Simulation summary

W$_{5}$RhIr$_{4}$ (P4/mmm) was studied in r2SCAN, where its E above hull equals 14 meV per atom, its crystal binding energy relative to isolated atoms equals 7.64 eV/atom, its DOS(E$_{F}$) equals 0.40 per eV per atom, its unrenormalised electronic heat capacity coefficient equals 9.5 mJ/(mol K²), its ρ equals 20.04 g/cc and its ΔH$_{f}$ (incl. SOC) equals -0.257 eV/atom. Au$_{6}$ZnAl (I4/mmm) was studied in r2SCAN, where its E above hull equals 29 meV per atom, its crystal binding energy relative to isolated atoms equals 3.37 eV/atom, its DOS(E$_{F}$) equals 0.24 per eV per atom, its unrenormalised electronic heat capacity coefficient equals 4.56 mJ/(mol K²), its ρ equals 15.89 g/cc and its ΔH$_{f}$ (incl. SOC) equals -0.178 eV/atom. Within r2SCAN, La$_{2}$Pd$_{7}$In$_{12}$ (P$\bar{6}$) is found to have an E above hull of 38 meV per atom, a crystal binding energy relative to isolated atoms of 3.72 eV/atom, a DOS(E$_{F}$) of 0.30 per eV per atom, an unrenormalised electronic heat capacity coefficient of 14.7 mJ/(mol K²) and a ρ of 8.89 g/cc. Y$_{2}$Au$_{2}$GeSi (P3m1) was studied in r2SCAN, where its E above hull equals 9 meV per atom, its crystal binding energy relative to isolated atoms equals 4.85 eV/atom, its DOS(E$_{F}$) equals 0.27 per eV per atom, its unrenormalised electronic heat capacity coefficient equals 3.84 mJ/(mol K²), its ρ equals 8.97 g/cc and its ΔH$_{f}$ (incl. SOC) equals -0.936 eV/atom. Ti$_{4}$FeGe$_{3}$ (I4/mcm) was studied in r2SCAN, where its E above hull equals 32 meV per atom, its crystal binding energy relative to isolated atoms equals 5.01 eV/atom, its DOS(E$_{F}$) equals 0.59 per eV per atom, its unrenormalised electronic heat capacity coefficient equals 11.20 mJ/(mol K²) and its ρ equals 6.37 g/cc. Sc$_{2}$Ru$_{3}$Cu (R$\bar{3}$m) was studied in r2SCAN, where its E above hull equals 55 meV per atom, its crystal binding energy relative to isolated atoms equals 5.48 eV/atom, its DOS(E$_{F}$) equals 0.92 per eV per atom, its unrenormalised electronic heat capacity coefficient equals 13.02 mJ/(mol K²) and its ρ equals 8.01 g/cc. MgZr$_{3}$N$_{4}$ (I4/mmm) was studied in r2SCAN, where its E above hull equals 14 meV per atom, its crystal binding energy relative to isolated atoms equals 6.54 eV/atom, its DOS(E$_{F}$) equals 0.22 per eV per atom, its unrenormalised electronic heat capacity coefficient equals 4.24 mJ/(mol K²) and its ρ equals 6.30 g/cc. Y2TiIr2 (C2/c) was studied in r2SCAN, where its E above hull equals 25 meV per atom, its crystal binding energy relative to isolated atoms equals 6.29 eV/atom, its DOS(E$_{F}$) equals 0.88 per eV per atom, its unrenormalised electronic heat capacity coefficient equals 10.40 mJ/(mol K²), its ρ equals 9.61 g/cc and its ΔH$_{f}$ (incl. SOC) equals -0.853 eV/atom. Within r2SCAN, YPd$_{5}$Al$_{2}$ (I4/mmm) is found to have an E above hull of 0.0 meV per atom, a crystal binding energy relative to isolated atoms of 4.93 eV/atom, a DOS(E$_{F}$) of 0.24 per eV per atom, an unrenormalised electronic heat capacity coefficient of 4.48 mJ/(mol K²) and a ρ of 8.92 g/cc. Within r2SCAN, GdAl3C3 (P63/mmc) is found to have an E above hull of 0.0 meV per atom, a crystal binding energy relative to isolated atoms of 5.76 eV/atom, a DOS(E$_{F}$) of 0.02 per eV per atom, an unrenormalised electronic heat capacity coefficient of 0.35 mJ/(mol K²) and a ρ of 5.13 g/cc. LaPd$_{3}$S$_{4}$ (Pm$\bar{3}$n) was studied in r2SCAN, where its E above hull equals 0.0 meV per atom, its crystal binding energy relative to isolated atoms equals 4.63 eV/atom, its DOS(E$_{F}$) equals 0.44 per eV per atom, its unrenormalised electronic heat capacity coefficient equals 8.32 mJ/(mol K²) and its ρ equals 6.28 g/cc. YRhCu$_{4}$ (Cmmm) was studied in r2SCAN, where its E above hull equals 0.0 meV per atom, its crystal binding energy relative to isolated atoms equals 4.51 eV/atom, its DOS(E$_{F}$) equals 0.32 per eV per atom, its unrenormalised electronic heat capacity coefficient equals 4.62 mJ/(mol K²) and its ρ equals 8.33 g/cc. Within r2SCAN, Mg$_{2}$PtZn (Cmcm) is found to have an E above hull of 0.0 meV per atom, a crystal binding energy relative to isolated atoms of 3.26 eV/atom, a DOS(E$_{F}$) of 0.34 per eV per atom, an unrenormalised electronic heat capacity coefficient of 3.16 mJ/(mol K²), a ρ of 7.58 g/cc and a ΔH$_{f}$ (incl. SOC) of -0.600 eV/atom. Zr$_{4}$TiTe$_{8}$ (R$\bar{3}$m) was studied in r2SCAN+rVV10, where its E above hull equals 53 meV per atom, its crystal binding energy relative to isolated atoms equals 4.76 eV/atom, its DOS(E$_{F}$) equals 0.45 per eV per atom, its unrenormalised electronic heat capacity coefficient equals 13.7 mJ/(mol K²), its ρ equals 6.40 g/cc and its ΔH$_{f}$ (incl. SOC) equals -0.991 eV/atom. Within r2SCAN, RhIrAs$_{6}$ (C2/m) is found to have an E above hull of 0.0 meV per atom, a crystal binding energy relative to isolated atoms of 4.22 eV/atom, a DOS(E$_{F}$) of 0.001 per eV per atom, an unrenormalised electronic heat capacity coefficient of 0.024 mJ/(mol K²), a ρ of 8.03 g/cc and a ΔH$_{f}$ (incl. SOC) of -0.492 eV/atom. Ce$_{2}$NpTaN$_{6}$ (P2$_{1}$/c) was studied in r2SCAN, where its E above hull equals 32 meV per atom, its crystal binding energy relative to isolated atoms equals 6.42 eV/atom, its DOS(E$_{F}$) equals 0.66 per eV per atom, its unrenormalised electronic heat capacity coefficient equals 15.6 mJ/(mol K²), its ρ equals 9.62 g/cc and its ΔH$_{f}$ (incl. SOC) equals -1.547 eV/atom. Within r2SCAN, Sc6Pd5Ag (Immm) is found to have an E above hull of 5 meV per atom, a crystal binding energy relative to isolated atoms of 4.76 eV/atom, a DOS(E$_{F}$) of 0.66 per eV per atom, an unrenormalised electronic heat capacity coefficient of 18.7 mJ/(mol K²) and a ρ of 6.92 g/cc. Within r2SCAN, Nb$_{2}$RhAl$_{3}$ (P6$_{3}$/mmc) is found to have an E above hull of 0.0 meV per atom, a crystal binding energy relative to isolated atoms of 5.52 eV/atom, a DOS(E$_{F}$) of 0.61 per eV per atom, an unrenormalised electronic heat capacity coefficient of 8.70 mJ/(mol K²) and a ρ of 6.64 g/cc. Within r2SCAN, Ti2V4C3S3 (C2/c) is found to have an E above hull of 68 meV per atom, a crystal binding energy relative to isolated atoms of 6.03 eV/atom, a DOS(E$_{F}$) of 0.42 per eV per atom, an unrenormalised electronic heat capacity coefficient of 11.9 mJ/(mol K²) and a ρ of 5.10 g/cc. Within r2SCAN, Y$_{3}$Mg$_{3}$Zn$_{2}$Al (P$\bar{6}$2m) is found to have an E above hull of 39 meV per atom, a crystal binding energy relative to isolated atoms of 2.97 eV/atom, a DOS(E$_{F}$) of 0.71 per eV per atom, an unrenormalised electronic heat capacity coefficient of 14.94 mJ/(mol K²) and a ρ of 3.98 g/cc. Co$_{8}$FeS$_{8}$ (Fm$\bar{3}$m) was studied in r2SCAN, where its E above hull equals 76 meV per atom, its crystal binding energy relative to isolated atoms equals 4.31 eV/atom, its DOS(E$_{F}$) equals 0.34 per eV per atom, its unrenormalised electronic heat capacity coefficient equals 13.8 mJ/(mol K²) and its ρ equals 5.72 g/cc. Within r2SCAN, SrBiO$_{3}$ (R$\bar{3}$c) is found to have an E above hull of 48 meV per atom, a crystal binding energy relative to isolated atoms of 4.47 eV/atom, a DOS(E$_{F}$) of 0.18 per eV per atom, an unrenormalised electronic heat capacity coefficient of 2.15 mJ/(mol K²), a ρ of 7.32 g/cc and a ΔH$_{f}$ (incl. SOC) of -1.849 eV/atom. Within r2SCAN, Ba$_{4}$SrMg$_{5}$ (P4/mmm) is found to have an E above hull of 31 meV per atom, a crystal binding energy relative to isolated atoms of 1.90 eV/atom, a DOS(E$_{F}$) of 0.77 per eV per atom, an unrenormalised electronic heat capacity coefficient of 18.3 mJ/(mol K²) and a ρ of 3.07 g/cc. ZrNb$_{5}$C$_{5}$ (C2/m) was studied in r2SCAN, where its E above hull equals 49 meV per atom, its crystal binding energy relative to isolated atoms equals 7.61 eV/atom, its DOS(E$_{F}$) equals 0.33 per eV per atom, its unrenormalised electronic heat capacity coefficient equals 8.5 mJ/(mol K²) and its ρ equals 7.47 g/cc.